Computed values

We ran PET-MAD, by thermodynamic integration on SrZnBi2 (space group I4/mmm, tetragonal) and found that its melting temperature from a universal interatomic potential is 812 K, its melting enthalpy ΔH$_m$ from a foundation-model potential is 52.4 kJ/mol and its ΔV/V on melting (uMLIP) is 5.8 %.